Nb4Ru5Co (C2/m), (110) surface, 11.9 Å film by HSE06 => density of states within about 0.2 eV of the Fermi level 0.512 states/eV per atom